Calculated properties

We ran DFT-r2SCAN on Pd2PtTe4 [C2/m, monoclinic] and found that its Vzz at the Pd nucleus is 1.76 ×10²¹ V/m², its palladium electric field gradient (EFG) asymmetry parameter is 0.46, its magnitude of CQ(Pd) is 28.1 MHz and its Pd NQR frequency ν_NQR (highest line) is 8.13 MHz.

We ran r2SCAN+rVV10 on Bi2Se3O10(100) [C2/c] on a SrCaGe(001) [Pnma] substrate and found that its interfacial work of separation is 1.29 J/m2, its shortest interatomic distance across the interface is 1.93 Å and its dipole potential step across the interface is 2.95 eV.

We ran DFT-PBEsol on Sr2Rh2GeSi [P4mm, tetragonal] and found that its K0 is 38 GPa.

We ran r2SCAN+U on Ca2MnGeO6 [P2_1/c, monoclinic] and found that its Vzz at the Ca nucleus is -2.22 ×10²¹ V/m², its calcium electric field gradient (EFG) asymmetry parameter is 0.70, its magnitude of CQ(Ca) is 2.19 MHz, its Ca NQR frequency ν_NQR (highest line) is 0.444 MHz, its Vzz at the Mn nucleus is -0.32 ×10²¹ V/m² and its manganese electric field gradient (EFG) asymmetry parameter is 0.67.

When C17H8AgF3N2O3S [P-1] is calculated with r2SCAN+rVV10, the Vzz at the Ag nucleus is -14.4 ×10²¹ V/m², the silver electric field gradient (EFG) asymmetry parameter is 0.42, the Vzz at the S nucleus is 2.56 ×10²¹ V/m², the sulfur electric field gradient (EFG) asymmetry parameter is 0.39, the magnitude of CQ(S) is 4.29 MHz and the S NQR frequency ν_NQR (highest line) is 2.20 MHz.

We ran DFT (LDA) on MgY3O [Pm-3m, cubic] and found that its K0 is 80 GPa.

We ran DFT-HSE06 on BeZn4S5 [R3m, rhombohedral] and found that its calculated min. direct gap is 3.626 eV and its reciprocal of the direction-averaged inverse hole effective mass is 0.450 mₑ.

We ran DFT-HSE06 on In3Al4P4As3 [R3m, rhombohedral] (P = 4 GPa) and found that its volumetric strain is -4.737 %.

When MgInGa2 [P4/mmm] is calculated with DFT-r2SCAN (remark: metallic, and in good metals electrons carry most of the heat), the ratio of bulk to shear moduli (K/G) is 3.93, the speed of longitudinal sound waves is 3.52 km/s, the transverse elastic wave velocity vt is 1.53 km/s, the mean sound velocity vm is 1.73 km/s, the θ_Debye is 190 K and the κ_min is 0.50 W/mK.

We ran r2SCAN+rVV10 on a-As20Se80 (at.%) (remark: a learned potential made the glass) and found that its isochoric specific heat capacity from harmonic phonons at 100 K is 0.228 J/g·K, its isochoric specific heat capacity from harmonic phonons at 150 K is 0.268 J/g·K, its isochoric specific heat capacity from harmonic phonons at 200 K is 0.288 J/g·K, its isochoric specific heat capacity from harmonic phonons at 250 K is 0.298 J/g·K, its isochoric specific heat capacity from harmonic phonons at 300 K is 0.304 J/g·K and its isochoric specific heat capacity from harmonic phonons at 400 K is 0.310 J/g·K.

When IrSi3As2 [P1, triclinic] is calculated with DFT-r2SCAN (remark: signs depend on the cell's orientation), the piezoelectric coefficient d21 is 0.4 pC/N, the piezoelectric coefficient d22 is -0.6 pC/N, the piezoelectric coefficient d23 is 0.2 pC/N, the piezoelectric coefficient d24 is 0.5 pC/N, the piezoelectric coefficient d25 is -0.1 pC/N and the piezoelectric coefficient d26 is -0.3 pC/N.

When B4C(010) [Cm] on a SiO2(110) [I-42d] substrate is calculated with r2SCAN+rVV10 with HSE06 band edges, the valence band lineup (B4C measured from SiO2) is 3.37 eV and the conduction band lineup (B4C measured from SiO2) is -0.68 eV.

We ran DFT-HSE06 on Hf2TiO6 [C2/m] (remark: doubtful: it includes the strain energy of another functional's geometry) and found that its mixing energy relative to HfO2 and TiO2 in the C2/m structure is 9.698 meV atom⁻¹.

We ran r2SCAN+rVV10 on Sn6Te5Se [C2/m] and found that its D(EF) is 0.006 per eV per atom.

We ran HSE06 + SOC on electrons in Ba3CdTa2O9 [P-3m1] and found that its maximum PF/τ at 300 K with a Seebeck coefficient of at least 100 μV/K in magnitude is 5.3 ×10¹⁰ W/(m K² s).

When LiRuAs [P4/nmm, tetragonal] is calculated with DFT-r2SCAN, the ruthenium 4d density of states at the Fermi energy per eV per ruthenium atom is 0.73, the arsenic 4s density of states at the Fermi energy per eV per arsenic atom is 0.003 and the arsenic 4p density of states at the Fermi energy per eV per arsenic atom is 0.15.

When Sr2PtGa3 [Pmm2, orthorhombic] is calculated with DFT-r2SCAN, the strontium 4d density of states at the Fermi energy per eV per strontium atom is 0.38, the platinum 5d density of states at the Fermi energy per eV per platinum atom is 0.27, the gallium 4s density of states at the Fermi energy per eV per gallium atom is 0.040 and the gallium 4p density of states at the Fermi energy per eV per gallium atom is 0.62.

We ran r2SCAN+U on Fe8TiO14 [R3, rhombohedral] and found that its energy above the lowest-energy combination of other phases is 25 meV atom⁻¹.

When NbP2S6 [P1, triclinic] is calculated with r2SCAN+rVV10, the shortest P–S bond length is 2.00 Å and the shortest Nb–S bond length is 2.44 Å.

When YRe4B4 [P4_2/nmc, tetragonal] is calculated with DFT-r2SCAN, the average volume per atom is 12.1 Å³/atom.

When PtAg6 [R-3m] is calculated with DFT-r2SCAN, the platinum 5d density of states at the Fermi energy per eV per platinum atom is 0.28 and the silver 4d density of states at the Fermi energy per eV per silver atom is 0.040.

We ran HSE06 + SOC on electrons in thortveitite-type Mg2As2O7 [C2/m] and found that its Seebeck coefficient (1e+18 cm⁻³ doping, 900 K) is -525 μV K⁻¹, its Seebeck coefficient (1e+19 cm⁻³ doping, 900 K) is -328 μV K⁻¹ and its Seebeck coefficient (1e+20 cm⁻³ doping, 900 K) is -149 μV K⁻¹.

When Ga2VI8 [C2/m, monoclinic] is calculated with DFT-HSE06, the largest absolute integrated magnetization in any V atomic sphere is 2.68 μB.

When Ba2Cu3O4Cl2 [I4/mmm, tetragonal] is calculated with r2SCAN+U, the number of 5p electrons per barium atom in filled states is 5.9, the barycentre of the filled part of the Ba 5p band referenced to the valence band edge Ev is -12.12 eV, the number of 3d electrons per copper atom in filled states is 9.2, the barycentre of the filled part of the Cu 3d band referenced to the valence band edge Ev is -4.29 eV, the number of 2p electrons per oxygen atom in filled states is 5.2 and the barycentre of the filled part of the O 2p band referenced to the valence band edge Ev is -3.29 eV.

When Rb3CuBr5 [Ibam] is calculated with r2SCAN+rVV10 shifted to the HSE06 gap, the calculated absorption onset relative to the band gap is 0.08 eV, the direct absorption onset at α = 10 μm⁻¹ is 2.22 eV, the direct optical absorption coefficient α at λ = 589 nm is 9.4 per μm and the ideal solar cell efficiency η (thickness L = 0.5 μm, direct absorption) is 26.0 %.

We ran DFT-r2SCAN on Sc2NbNi9 [P4/mmm, tetragonal] and found that its mass per unit volume is 8.05 g/cm^3, its energy above the lowest-energy combination of other phases is 8 meV atom⁻¹, its atomization energy per atom is 5.03 eV per atom and its density of states at the Fermi level is 0.36 per eV per atom.

When Y4AgGa [P4/mmm, tetragonal] is calculated with rSCAN (remark: doubtful: it includes the strain energy of another functional's geometry), the E_f is -0.32 eV per atom.

When Sr3In3Sn8 [Immm, orthorhombic] is calculated with DFT-r2SCAN, the D(EF) is 0.46 per eV per atom.

When Ge2ON2 [Pmma] is calculated with DFT-r2SCAN, the E_f is -0.11 eV per atom.

When a-(In2O3)0.493(SnO2)0.299(MgO)0.209 is calculated with r2SCAN+rVV10 (remark: a learned potential made the glass; this method failed its lab check; its conductivities tend to be low), the κ at 300 K in the Allen-Feldman model is 0.799 W/mK and the thermal diffusivity κ/(ρc) at 300 K is 0.317 mm²/s.

When Ca5Sb3F [I4/mcm, tetragonal] (T = 600 K) is calculated with r2SCAN+rVV10, the upper cut-off frequency enclosing 50% of the integrated spectral thermal conductivity κ(ω) is 42 cm-1 and the upper cut-off frequency enclosing 90% of the integrated spectral thermal conductivity κ(ω) is 157 cm-1.

When Sr6Sn2Si [P-62m, hexagonal] is calculated with DFT-r2SCAN, the ε2 at 0.5 eV excluding the intraband (Drude) term is 4.6, the ε2 at 0.75 eV excluding the intraband (Drude) term is 2.7, the ε2 at 1 eV excluding the intraband (Drude) term is 3.6, the ε2 at 1.25 eV excluding the intraband (Drude) term is 7.8, the ε2 at 1.5 eV excluding the intraband (Drude) term is 12 and the ε2 at 2 eV excluding the intraband (Drude) term is 19.